BaSe3 (P-421m), Cl on Se's site, site 4e at 0.19 0.69 0.48
functional: HSE06
ε(0/+) − Ev: 0.75 eV
Ec − ε(0/+): 1.17 eV
ε(−/0) − Ev: 1.07 eV
Ec − ε(−/0): 0.85 eV

YSc5N6 (C2/m), S on N's site, site 4i at 0.26 0 0.74
functional: r²SCAN with HSE06 band edges
remark: further charges may be stable
ε(0/+) − Ev: 0.95 eV
Ec − ε(0/+): 0.00 eV

Ag2HgI4 (P-42m), Sr on Ag's site
functional: r²SCAN+rVV10 with HSE06 band edges
ε(0/+) − Ev: 1.15 eV
Ec − ε(0/+): 0.88 eV
ε(−/0) − Ev: 1.40 eV
Ec − ε(−/0): 0.63 eV

H-BLaO3, point defect H(i)
functional: r²SCAN with HSE06 band edges
ε(−/+) − Ev: 3.24 eV
Ec − ε(−/+): 3.02 eV

monteponite (CdO), point defect V(O)
functional: HSE06
remark: further charges may be stable
ε(+/2+) − Ev: 0.87 eV
Ec − ε(+/2+): 0.03 eV
ε(0/+) − Ev: 0.90 eV
Ec − ε(0/+): 0.00 eV

Ba2O6SnTi (Fm-3m, No. 225), point defect N(O)
functional: HSE06
ε(0/+) − Ev: 1.31 eV
Ec − ε(0/+): 3.18 eV
ε(−/0) − Ev: 1.71 eV
Ec − ε(−/0): 2.77 eV

MgZn3O4 (Pmn21), O vacancy, site 2a at 0 0.17 0.62
functional: r²SCAN with HSE06 band edges
remark: further charges may be stable
ε(0/2+) − Ev: 1.94 eV
Ec − ε(0/2+): 1.26 eV

4H-CSi, (Cl(C) + P(C)) complex
functional: r2SCAN
remark: Cl_C–P_C(+4) may not be converged
ε(3+/4+) − Ev: 0.85 eV

Ruddlesden-Popper Al2La2O7Sr (I4/mmm, No. 139), point defect Y(Sr)
functional: r²SCAN with HSE06 band edges
remark: further charges may be stable
ε(0/+) − Ev: 4.35 eV
Ec − ε(0/+): 0.02 eV

m-HfO2, (C(O) + Cu(i)) complex
functional: r2SCAN
remark: a level of C_O–Cu_i may be missing
ε(−/0) − Ev: 2.22 eV

ordered Hf0.5Zr0.5O2 (Pc, No. 7), (La(Zr) + Ta(Hf)) complex, long-range-ordered alloy
functional: PBE0
ε(0/+) − Ev: 0.96 eV
ε(−/0) − Ev: 5.18 eV

Si36.36N18.18O45.45 glass, point defect Ga(Si), avg. over sites
functional: r2SCAN
remark: the same calculation in HSE06 failed its lab check in oxides; a learned potential made the glass
ε(−/0) − Ev: 0.36 eV
ε(2−/−) − Ev: 4.59 eV

BaBiFSe2 (P4/nmm, No. 129), point defect V(Se), Wyckoff 2c, x = 0.25, y = 0.25, z = 0.8
functional: DD-RSH-CAM
remark: further charges may be stable; By its imaginary polar vibration the perfect crystal would distort at 0 K, and these numbers are for the undistorted form
ε(+/2+) − Ev: 0.99 eV
Ec − ε(+/2+): 0.00 eV
ε(0/+) − Ev: 0.99 eV
Ec − ε(0/+): 0.00 eV

AgCu2PS4 (Pmn21), Nd on Ag's site
functional: HSE06
remark: further charges may be stable; 4f levels left out
ε(0/2+) − Ev: 1.16 eV
Ec − ε(0/2+): 1.27 eV

diamond cubic Si (Fd-3m), Y on Si's site
functional: r²SCAN with HSE06 band edges
ε(−/0) − Ev: 0.75 eV
Ec − ε(−/0): 0.39 eV

SSe2Zn3 (Cc, No. 9), point defect F(S)
functional: DD-RSH-CAM
ε(−/+) − Ev: 2.62 eV
Ec − ε(−/+): 0.69 eV

S2Sn (Fd-3m, No. 227), point defect Sn(S)
functional: HSE06
remark: further charges may be stable
ε(2+/4+) − Ev: 1.30 eV
Ec − ε(2+/4+): 0.78 eV
ε(0/2+) − Ev: 1.75 eV
Ec − ε(0/2+): 0.32 eV
ε(2−/0) − Ev: 2.06 eV
Ec − ε(2−/0): 0.01 eV

BGeLiO4 (I-4, No. 82), point defect Mn(Li)
functional: HSE06
ε(+/2+) − Ev: 1.05 eV
Ec − ε(+/2+): 5.74 eV
ε(−/+) − Ev: 5.22 eV
Ec − ε(−/+): 1.56 eV

SrCa2BiN (P4/mmm), La on Sr's site
functional: r²SCAN+rVV10 with HSE06 band edges
ε(0/+) − Ev: 0.82 eV
Ec − ε(0/+): 0.01 eV

CuMgInTe3 (Cm), N on Te's site, site 2a at 0.84 0 0.6
functional: HSE06
ε(−/0) − Ev: 0.05 eV
Ec − ε(−/0): 1.37 eV

ordered Ga0.25Al0.75P (P-43m, No. 215), point defect H(i)
functional: r²SCAN with HSE06 band edges
ε(−/+) − Ev: 1.33 eV
Ec − ε(−/+): 0.98 eV

Cd2GeP4Si (I-4, No. 82), point defect V(P)
functional: DD-RSH-CAM
remark: further charges may be stable
ε(2−/−) − Ev: 1.98 eV
Ec − ε(2−/−): 0.11 eV

C19H20O (Cmc2_1, No. 36), point defect F(O)
functional: DD-RSH-CAM
ε(0/+) − Ev: 1.54 eV
Ec − ε(0/+): 4.43 eV
ε(−/0) − Ev: 5.57 eV
Ec − ε(−/0): 0.40 eV

As4CdGa4S (R3m, No. 160), point defect As(S)
functional: r²SCAN with HSE06 band edges
ε(−/0) − Ev: 0.04 eV
Ec − ε(−/0): 1.20 eV

CdHgSeTe (R3m, No. 160), point defect F(Se)
functional: r²SCAN+rVV10 with HSE06 band edges
ε(−/+) − Ev: 0.28 eV
Ec − ε(−/+): 0.12 eV

LaO12Y7 (C2/c, No. 15), point defect N(O), at (0.11, 0.13, 0.76), Wyckoff 8f
functional: r²SCAN with HSE06 band edges
ε(2+/3+) − Ev: 1.19 eV
Ec − ε(2+/3+): 4.38 eV
ε(−/0) − Ev: 2.42 eV
Ec − ε(−/0): 3.15 eV

Be2C (Fm-3m, No. 225), point defect Cu(i)
functional: HSE06
ε(0/+) − Ev: 1.89 eV
Ec − ε(0/+): 0.02 eV

ordered In0.25Ga0.75N (Cm, No. 8), vanadium-for-gallium substitution, at (0.5, 0, 0.5), Wyckoff 2a
functional: r²SCAN with HSE06 band edges
ε(+/2+) − Ev: 1.25 eV
Ec − ε(+/2+): 0.93 eV
ε(0/+) − Ev: 1.95 eV
Ec − ε(0/+): 0.23 eV

BaCu2O2 (I4_1/amd, No. 141), point defect La(Ba)
functional: HSE06
remark: further charges may be stable
ε(0/+) − Ev: 2.56 eV
Ec − ε(0/+): 0.02 eV

chalcopyrite ZnGeP2 (I-42d), Zn vacancy
functional: r²SCAN with HSE06 band edges
remark: further charges may be stable
ε(2−/+) − Ev: 0.45 eV
Ec − ε(2−/+): 1.44 eV

orthorhombic As2Si (Pbam, No. 55), point defect Te(As), 4h site at (0.1, 0.61, 0.5)
functional: HSE06
remark: further charges may be stable
ε(0/+) − Ev: 1.10 eV
Ec − ε(0/+): 0.39 eV

CdP4Si2Zn (I-4, No. 82), point defect Fe(Zn)
functional: r²SCAN with HSE06 band edges
ε(0/+) − Ev: 0.43 eV
Ec − ε(0/+): 1.71 eV
ε(−/0) − Ev: 1.46 eV
Ec − ε(−/0): 0.68 eV